* HgIn2TeSe3 (Cm, monoclinic): r2SCAN+D3(BJ) energy relative to the composition-weighted average of HgIn2Se4 and HgIn2Te4 in their P-42m forms 5.615 meV atom⁻¹